According to DFT-LDA, RbKAlF5 (space group #47) has a unit-cell volume of 126.9 Å³ and a number of atoms in the cell of 8.

At the DFT (r2SCAN) level, Ba2CaWO6 (space group #87) shows a unit-cell volume of 296.6 Å³ and a number of formula units Z of 2.

According to DFT (PBEsol), Eu2Pt2Al5Ga (space group Amm2) has a unit-cell volume of 388.2 Å³, a number of formula units Z of 2 and a volume per atom of 19.41 Å³.

At the rigid-ion Morse (force field) level, Sc2SnGeO7 (space group #8) (remark: doubtful: it relaxed to a cell whose proportions differ from the given one's by over 8%) shows a unit-cell volume (Z = 2) of 306.1 Å³.

At the DFT (PBE) level, LiB3O5 (space group #4) shows a unit-cell volume of 134.6 Å³ and a number of atoms in the cell of 18.

At the PBE+D3(BJ) level, Zr2SnPtS8 (space group #12) shows a unit-cell volume (Z = 2) of 504.7 Å³.

According to DFT (r2SCAN), SiGe7 (space group #8) has a unit-cell volume of 358.8 Å³ and a number of atoms in the cell of 16.

According to optB86b-vdW, Hg4(BF4)F (space group P1) has a unit-cell volume (Z = 1) of 202.8 Å³ and a volume per atom of 20.28 Å³.

At the DFT (r2SCAN) level, MgCuIn (space group P-62m) shows a unit-cell volume (Z = 3) of 162.9 Å³.

According to DFT (PBE), Cu2CdSn (space group #187) has a unit-cell volume (4 atoms) of 76.51 Å³.

At the r²SCAN+D4 level, AuPS2 (space group #6) shows a unit-cell volume of 88.69 Å³ and a number of atoms in the cell of 4.

According to r²SCAN+D4, SeOBrCl (space group #2) has a unit-cell volume of 212.0 Å³ and a number of atoms in the cell of 8.

According to DFT-LDA, Ni2PtCuAl2 (space group #115) has a unit-cell volume (Z = 1) of 87.81 Å³.

According to DFT (r2SCAN), AgAl2Si2As5 (space group P21) has a unit-cell volume (20 atoms) of 448.6 Å³.

According to DFT (PBEsol), InGaAsSb (space group #25) has a unit-cell volume of 113.6 Å³ and a number of atoms in the cell of 4.

At the DFT (PBEsol) level, Mg2SnGeO4 (space group Cm) shows a unit-cell volume of 204.3 Å³ and a number of formula units Z of 2.

According to r²SCAN+rVV10, BiMgO2I (space group P4mm) has a unit-cell volume of 103.5 Å³ and a number of atoms in the cell of 5.

According to DFT (PBE), Gd2FeC2Br (space group #38) has a unit-cell volume of 220.4 Å³ and a number of atoms in the cell of 12.

At the vdW-DF3-opt2 level, GaAl3N4 (space group #156) shows a unit-cell volume (8 atoms) of 86.71 Å³.

At the r²SCAN+rVV10 level, CoZn5 (space group #155) shows a unit-cell volume (hexagonal axes) of 228.9 Å³ and a number of atoms in the cell of 18.

According to DFT (PBEsol), KLiAl2Si2 (space group #99) has a unit-cell volume (6 atoms) of 134.7 Å³ and a volume per atom of 22.46 Å³.

According to DFT (r2SCAN), Zr6Ga2FeN3 (space group #12) has a unit-cell volume of 383.0 Å³ and a number of formula units Z of 2.

At the DFT (r2SCAN) level, CuAl5 (space group #47) shows a unit-cell volume (Z = 1) of 90.36 Å³.

At the DFT (PBEsol) level, Co3Cu3Sb2 (space group #115) shows a unit-cell volume of 104.3 Å³ and a number of atoms in the cell of 8.